Computed values

1. CaKBrI2(010) surface (P21/m, monoclinic), 9.1 Å film: DFT-PBEsol surface ionisation energy 6.09 eV
2. FeMo3S4 (P-1), (100) surface, ending in Fe over S, from the bulk band edges: hybrid DFT (HSE06) surface ionisation energy 5.23 eV
3. Zn3S2Te(100) surface (Imm2, orthorhombic), 9.9 Å film: DFT-PBEsol surface ionisation energy 5.68 eV
4. LiAlSe2 (Pna21), (010) surface, 16.5 Å film: DFT-PBEsol surface ionisation energy 6.22 eV
5. SrLiSb(101) surface (Pnma, orthorhombic), outermost layer Sb, subsurface 2 Sr, from the bulk band edges: r2SCAN+rVV10 surface ionisation energy 3.15 eV
6. ordered Mg0.75Cd0.25O(110) surface (Pmn21, orthorhombic), outermost layer CdO, subsurface MgO, from the bulk band edges: hybrid DFT (HSE06) surface ionisation energy 6.64 eV
7. NpI3 (Cmcm, orthorhombic), 2D sheet, 2 layers: rVV10+SOC surface ionisation energy 4.87 eV
8. HfSe3(10-1) surface (P21/m, monoclinic), outermost layer half a layer of Se, subsurface Hf, half a layer of Se and Se, from the bulk band edges: hybrid DFT (HSE06) surface ionisation energy 5.46 eV